Computed values

r2SCAN+U and HSE06 run on MnGeTeO6 in P312 finished: longitudinal e_max = 0.02 C/m2, longitudinal d_max = 0.1 pC/N, max. shear d coefficient = 1.5 pC/N, hydrostatic d coefficient magnitude = 0.0 pC/N, maximum g_33 over all directions = 1.4 mV m/N, maximum thickness-mode electromechanical coupling coefficient k_t² = 0.0 %
r2SCAN run on Au3SbS3 in R3c finished: longitudinal e_max = 0.79 C/m2, longitudinal d_max = 12.7 pC/N, max. shear d coefficient = 16.1 pC/N, hydrostatic d coefficient magnitude = 17.6 pC/N, maximum g_33 over all directions = 110 mV m/N, maximum thickness-mode electromechanical coupling coefficient k_t² = 10.5 %
r2SCAN run on Be2GeSiP4 in I-4 finished: longitudinal e_max = 0.17 C/m2, longitudinal d_max = 1.0 pC/N, max. shear d coefficient = 1.8 pC/N, hydrostatic d coefficient magnitude = 0.0 pC/N, maximum g_33 over all directions = 10.5 mV m/N, maximum thickness-mode electromechanical coupling coefficient k_t² = 0.1 %
r2SCAN and HSE06 run on CuZn2WO6 in P1 finished: longitudinal e_max = 2.19 C/m2, longitudinal d_max = 20.7 pC/N, max. shear d coefficient = 56.8 pC/N, hydrostatic d coefficient magnitude = 28.9 pC/N, maximum g_33 over all directions = 57.6 mV m/N, maximum thickness-mode electromechanical coupling coefficient k_t² = 4.4 %